Calculated properties

monoclinic S$_2$Sm [P2$_1$/c, #14]
functional: MACE-MPA-0 (machine-learned potential)
unit-cell volume (12 atoms): 256.1 Å³

PtIn2 [Fm-3m]
functional: PET-OMat-S (machine-learned potential)
unit-cell volume (12 atoms): 270.5 Å³

monoclinic FeNaS$_2$ [C2/m, #12]
functional: r2SCAN+rVV10
unit-cell volume (16 atoms): 350.7 Å³

orthorhombic MnNiP [Pnma, #62]
functional: PBE
unit-cell volume: 136.4 Å³
number of formula units Z: 4

triclinic (C$_2$H$_6$)(CH$_4$)(HCl)$_2$(PBrF$_2$) [P1, #1]
functional: r2SCAN+rVV10
unit-cell volume: 274.7 Å³
number of formula units Z: 1

rhombohedral Mg$_2$SeTe [R3m, #160]
functional: WC
unit-cell volume (hexagonal axes): 363.0 Å³
number of formula units Z: 3
volume per atom: 30.25 Å³

rhombohedral H$_2$KNa [R3m, #160]
functional: MS2
unit-cell volume (hexagonal axes, 12 atoms): 215.0 Å³

monoclinic PRu [P2$_1$/c, #14]
functional: r2SCAN
unit-cell volume: 322.6 Å³
number of formula units Z: 12

orthorhombic AsCr
functional: PBEsol
unit-cell volume (8 atoms): 116.1 Å³

trigonal AlAsGaN [P3m1, #156]
functional: PBE
unit-cell volume: 66.43 Å³
number of formula units Z: 1

orthorhombic In$_2$N$_3$Sc [Immm, #71]
functional: r2SCAN
unit-cell volume: 146.8 Å³
number of formula units Z: 2

tetragonal CaP$_2$Pd$_2$ [I4/mmm, #139]
functional: PBEsol
unit-cell volume (10 atoms): 162.7 Å³
volume per atom: 16.27 Å³

rhombohedral Be$_2$Cd$_3$SSe$_4$ [R3m, #160]
functional: r2SCAN
unit-cell volume (hexagonal axes, Z = 3): 699.3 Å³

trigonal AgCuF$_8$Ti [P3m1, #156]
functional: r2SCAN
unit-cell volume: 141.5 Å³
number of atoms in the cell: 11
volume per atom: 12.87 Å³

monoclinic CrITe$_2$ [C2/m, #12]
functional: rVV10
unit-cell volume (16 atoms): 506.8 Å³

tetragonal BiMgNaSeSr [P4/nmm, #129]
functional: vdW-DF3-opt2
unit-cell volume: 289.6 Å³
number of atoms in the cell: 10
volume per atom: 28.96 Å³

tetragonal MgNiSc$_2$ [P4/mmm, #123]
functional: r2SCAN
unit-cell volume (Z = 1): 78.76 Å³

cubic Mo$_4$PtRh [F$\bar{4}$3m, #216]
functional: PBEsol
unit-cell volume (24 atoms): 370.6 Å³
volume per atom: 15.44 Å³

orthorhombic Ag$_4$Cd$_2$In$_2$Pd [Fmmm, #69]
functional: r2SCAN
unit-cell volume (36 atoms): 671.8 Å³

trigonal Cd$_3$HgSe$_4$ [P3m1, #156]
functional: r2SCAN
unit-cell volume: 233.0 Å³
number of formula units Z: 1

hexagonal Cu$_2$MgSr [P6$_3$/mmc, #194]
functional: LDA
unit-cell volume (Z = 2): 169.6 Å³

tetragonal BInN$_2$ [P$\bar{4}$m2, #115]
functional: r2SCAN
unit-cell volume (Z = 1): 40.12 Å³

tetragonal AgCoTi$_4$ [P4/mmm, #123]
functional: r2SCAN
unit-cell volume (6 atoms): 94.56 Å³

monoclinic FeLiMnO$_4$ [Cc, #9]
functional: r2SCAN+U
unit-cell volume: 542.6 Å³
number of formula units Z: 8
volume per atom: 9.690 Å³

rhombohedral Br$_2$Sr$_3$Te$_2$ [R$\bar{3}$m, #166]
functional: r2SCAN+rVV10
unit-cell volume (hexagonal axes, Z = 6): 1505 Å³

Sc2FeCuCo4C2 [I4/mmm]
functional: WC
unit-cell volume: 219.7 Å³
number of formula units Z: 2

Mo6GaSi11 [P21/m]
functional: r2SCAN
unit-cell volume (36 atoms): 511.6 Å³
volume per atom: 14.21 Å³

Sn3Si4C5Ge2 [Cm]
functional: PET-OMat-S (machine-learned potential)
unit-cell volume (Z = 2): 439.6 Å³

orthorhombic GaRhS [Pmn2$_1$, #31]
functional: HSE06
unit-cell volume: 96.39 Å³
number of formula units Z: 2
volume per atom: 16.07 Å³

trigonal Pb$_2$S$_3$Zn [P3m1, #156]
functional: PBE
unit-cell volume (6 atoms): 176.8 Å³

tetragonal Al$_3$NiPtRh [P4mm, #99]
functional: PET-OMAD-S (machine-learned potential)
unit-cell volume (6 atoms): 78.37 Å³

Zr2Mn3Bi [P63/mmc]
functional: r2SCAN
unit-cell volume: 227.8 Å³
number of formula units Z: 2